TaMoSi (P-62m) was studied in PBEsol+DMFT, where its Sommerfeld coefficient γ equals 2.442 mJ/(mol K²).